formula & symmetry & theory & unit cell volume (Z = 4) [Å³] \\
\hline
cubic MgTiPt2 & Fm-3m, cubic & r²SCAN & 250.1 \\